First-principles data

We ran r2SCAN meta-GGA on CaFe2O4-type BaGd₂O₄ and found that its unit cell volume (Z = 4) is 452.2 Å³.

We ran vdW-DF-C09 on CsTaBr6 (space group C2/m) (remark: doubtful: it relaxed to a cell whose proportions differ from the given one's by over 8%) and found that its conventional cell volume (Z = 2) is 529.9 Å³.

We ran PET-MAD-S 1.6+D3(BJ) (machine-learned potential) on Ca₄CI₄ (space group I4/mmm) and found that its conventional cell volume (18 atoms) is 518.9 Å³.

When Rb₆H₅I (space group C2/m) is calculated with r2SCAN+rVV10, the conventional cell volume (Z = 2) is 740.6 Å³.

We ran r2SCAN+rVV10 on PrZrCl7 (space group P-1) and found that its unit cell volume is 2175 Å³ and its number of formula units Z is 8.

When Er₄Mg₃Si₂ (space group P2/m) is calculated with r2SCAN meta-GGA, the volume of the conventional unit cell is 216.0 Å³, the number of atoms in the cell is 9 and the volume per atom is 24.00 Å³.

We ran DFT (PBE) on InGa3N4 (space group P-6m2) and found that its cell volume (8 atoms) is 101.2 Å³ and its volume per atom is 12.65 Å³.

We ran PET-OMat-S (machine-learned potential) on CoPt5Ni6 (space group Immm) and found that its unit cell volume is 311.0 Å³ and its number of atoms in the cell is 24.

When ordered In₀.₂₅Ga₀.₅Al₀.₂₅As (space group R3m) is calculated with HISS+SOC, the unit-cell volume (hexagonal axes, 24 atoms) is 571.5 Å³.

When Cs₂CaCeI₆ (space group Fm3̄m) is calculated with r2SCAN+U, the volume of the conventional unit cell (40 atoms) is 1992 Å³.

When FrRbK₂OBr₂ (space group I4mm) is calculated with PET-MAD-S 1.6+D3(BJ) (machine-learned potential), the unit cell volume (14 atoms) is 490.1 Å³.

We ran DFT (PBEsol) on MgHg₁₂ (space group Im3̄) and found that its cell volume (Z = 2) is 598.3 Å³ and its volume per atom is 23.01 Å³.